Within GAM, IrPdCuAl [#216] (remark: without LO-TO splitting) is found to have a top zone-centre optical mode of 314 cm⁻¹.

Cs8Fe2O7 [#14] was studied in r²SCAN+U shifted to the HSE06 gap, where its zero-frequency electronic refractive index equals 1.87, its high-frequency relative permittivity equals 3.51, its index of refraction at 589 nm equals 1.93, its double refraction at long wavelengths equals 0.030, its double refraction for 589 nm light equals 0.039 and its V-number equals 19.

As on Se's site in HfSe3 [P21/m] (site 2e at 0.61 0.25 0.83) was studied in r²SCAN+rVV10 with HSE06 band edges, where its PL FWHM (300 K, hole capture, initial charge -1) equals 0.21 eV.

F_O in Sr3CaO4 [#65] (4i site at (0, 0.26, 0), under the growth conditions most favorable for the defect) was studied in r²SCAN with HSE06 band edges, where its formation energy with the Fermi level at midgap equals -1.15 eV.

Ra3Tc2O7 [#139] was studied in DFT (r2SCAN), where its distance to the convex hull equals 7 meV/atom, its crystal binding energy relative to isolated atoms equals 5.45 eV atom⁻¹, its ρ equals 8.90 g/cm³ and its ΔH_f (incl. SOC) equals -2.386 eV atom⁻¹.

TaGaSeCl4 [#5] was studied in SevenNet-l3i5 (machine-learned potential) (remark: doubtful: it relaxed to a cell whose proportions differ from the given one's by over 8%), where its formation enthalpy equals -1.06 eV atom⁻¹.

Within DFT (r2SCAN), Sr2UO2N2 [I4/mmm] is found to have a magnitude of C_Q(N) of 0.468 MHz and a max. NQR freq. (N) of 0.393 MHz.

C19H18O2 [#4] was studied in r²SCAN+rVV10, where its distance to the convex hull equals 187 meV/atom, its crystal binding energy relative to isolated atoms equals 5.07 eV atom⁻¹ and its ρ equals 1.28 g/cm³.